Computed values

formula; symmetry; system; functional; remark; mean lattice thermal conductivity in HSE06 at 300 K [W/(m K)]; lattice thermal conductivity in its worst direction at 300 K by the Boltzmann equation in HSE06 [W/(m K)]; ratio of the best direction's lattice thermal conductivity to the worst's at 300 K by the Boltzmann equation in HSE06
GaCrF6; R-3; temperature: 300; Boltzmann equation in the hybrid HSE06; without scattering by spins; 8.7; 7.52; 1.48